monoclinic VHfS2Se2 (space group #6)
functional: rVV10
unit cell volume (Z = 1): 130.9 Å³